DFT results

Compound	Space group	Case	Method	Remark	Result
Fm-3m Al(100) on Pc Ag2ZnSiO4(010)	-	-	r2SCAN+rVV10	this method failed a lab check: work of separation	work of separation per unit area 2.02 J m⁻²
Zn$_5$AgPd$_6$	Immm	-	r²SCAN	-	mean Bader effective charge Q$_B$ of Pd -0.41 e; mean Bader effective charge Q$_B$ of Ag 0.00 e; mean Bader effective charge Q$_B$ of Zn 0.49 e
WO$_2$IBr	Cc	-	r2SCAN+rVV10 shifted to the HSE06 gap	-	theoretical E$_{onset}$ − E$_g$ 0.44 eV; E$_{onset}$ (direct absorption, α = 10/μm) 1.56 eV; optical absorption coefficient for vertical transitions at a wavelength of 589 nm 42 per μm; η$_{max}$ of an ideal 0.5 μm thick solar cell (direct transitions only) 20.9 %
tetragonal lanthanum oxide chloride	P4/nmm	-	r2SCAN + SOC	-	r2SCAN gap with SOC 4.52 eV
InTe (indium(II) telluride)	R3m	I-for-Te substitution (I$_{\mathrm{Te}}$), Wyckoff position 3a (0, 0, 0.49)	r2SCAN+rVV10 with HSE06 band edges	-	zero-phonon line for hole capture in charge state -1 0.55 eV; classical hole capture barrier from the configuration coordinate diagram (initial charge -1) 0.02 eV
melt-quenched amorphous Si-Mg-O (cation ratio Si:Mg = 90:10)	-	-	r2SCAN with HSE06's shift	a learned potential made the glass	theoretical optical gap E$_{opt}$ from Tauc extrapolation 7.214 eV; refractive index at 633 nm 1.493
Ga$_4$Zn$_3$MgLa$_2$	P$\bar{4}$m2	-	r²SCAN	-	free-carrier plasma energy without interband screening 4.41 eV; minimum unscreened plasma energy over polarizations 3.81 eV; energy of the lowest-lying plasmon 13.17 eV; negative of the ratio of the real to the imaginary part of the permittivity at 633 nm 0.10; solar-weighted absorptance of an optically thick sample 40 %; T$_{vis}$ of a 10 nm film 20 %
TiAlB4	Immm	-	r²SCAN	-	V/N 8.5 A^3/atom
Mn$_2$BaCs$_3$Br$_9$	P$\bar{3}$m1	-	r2SCAN+U+rVV10	-	electron effective mass 0.51 mₑ
SrNaP	P$\bar{6}$2m	at T = 600 K	r2SCAN+rVV10	-	cubic-to-harmonic force ratio in percent at classical thermal displacements 25; four-phonon share of heat-carrying phonon scattering in per cent 9; percentage contribution of tunneling to thermal conductivity 15
Zr4Co4Si7	I4/mmm	-	r²SCAN	-	V/N 13.9 A^3/atom
R$\bar{3}$m YOF(0001) covered by Fm$\bar{3}$m CaF$_2$(111)	-	-	r2SCAN+rVV10	-	work of separation per unit area 1.23 J m⁻²; shortest nearest-neighbor distance across the interface 2.31 angstrom; interface dipole Δ -0.530 eV